Calculated properties

TlPbTmCl₆ in P3̄1c by r²SCAN+rVV10 -> volume of the unit cell 574.2 Å³, number of formula units Z 2
Zr2S in P-3m1 by SevenNet-l3i5 (machine-learned potential) -> volume of the unit cell (Z = 1) 60.68 Å³
YAl₂ in P6/mmm by DFT (LDA) -> volume of the unit cell (Z = 1) 59.84 Å³
InGaS₂ in I4/mcm by DFT-PBEsol -> volume of the unit cell 356.9 Å³, number of atoms in the cell 16, volume per atom 22.30 Å³
NaBaOI in P4/nmm by rev-vdW-DF2 -> volume of the unit cell 236.2 Å³, number of atoms in the cell 8
Ir₄MgCd₂Si in Amm2 by MACE-MPA-0 (machine-learned potential) (remark: doubtful: it relaxed to a cell whose proportions differ from the given one's by over 8%) -> volume of the unit cell 497.0 Å³, number of atoms in the cell 32, volume per atom 15.53 Å³
W₃PtC₂ in P6̄m2 by DFT-r2SCAN -> volume of the unit cell (Z = 1) 72.96 Å³, volume per atom 12.16 Å³
Al₂Co in I4₁/amd by SG4 -> volume of the unit cell (Z = 4) 163.6 Å³
In₂GaAlN₄ in P3m1 by DFT-PBE -> volume of the unit cell 108.6 Å³, number of formula units Z 1
K₃BiPu₃S₈ in R3̄m by r²SCAN+rVV10 -> volume of the unit cell (hexagonal axes, 45 atoms) 1261 Å³, volume per atom 28.02 Å³
GaSb in I4̄m2 by r²SCAN+rVV10 -> volume of the unit cell 92.32 Å³, number of atoms in the cell 4
tetragonal TlSe in I4/mcm by vdW-DF3-opt2 -> volume of the unit cell (Z = 8) 454.4 Å³
Ca6GaN5 in P63/mcm by DFT-r2SCAN -> volume of the unit cell 415.2 Å³, number of atoms in the cell 24
Sc2Ge2S7 in C2/m by DFT-PBEsol -> volume of the unit cell (Z = 2) 497.9 Å³, volume per atom 22.63 Å³
VCrMoMn₃ in I4/mmm by DFT-PBEsol -> volume of the unit cell 281.4 Å³, number of atoms in the cell 24
HfNb2WP4 in Pmm2 by PET-OMat-S (machine-learned potential) -> volume of the unit cell (Z = 1) 129.4 Å³, volume per atom 16.18 Å³